First-principles data

Calculations on Cu4CrMn3O8 (space group No. 166) with DFT-r2SCAN (remark: another spin order may be lower) yield a magnetic moment of 15.01 μB per formula unit.